Computed values

Q: What does rev-vdW-DF2 give for Ba2CoO2Cl2 (space group I4/mmm) (on the lattice of Sr2CoO2Cl2)?
A: The net magnetic moment μ is 0.32 μ_B/atom.